When C₁₂Cl₈N₄S₂ [C2/m, #12] (external pressure of 1 GPa) is calculated with HSE06+D3, the unit cell dimension a is 9.860 Å, the lattice constant b is 6.610 Å, the c is 13.03 Å, the density ρ is 2.144 g/cm³, the average nearest-neighbour interatomic distance is 1.483 Å and the minimum distance from N to its nearest neighbors is 1.296 Å. We ran PET-OMat-S (machine-learned potential) on RhNiCuSi (rhodium nickel copper silicide) [F4̄3m, #216] and found that its frequency of the lowest Γ-point optical mode (negative values denote imaginary frequencies) is 173.6 1/cm.